Calculated properties

| Formula | Space group | Theory | 450 nm reflectance [%] | 550 nm reflectance [%] | 633 nm reflectance [%] | 650 nm reflectance [%] |
|---|---|---|---|---|---|---|
| orthorhombic TiGa2 | Cmmm | r2SCAN | 50 | 54 | 53 | 52 |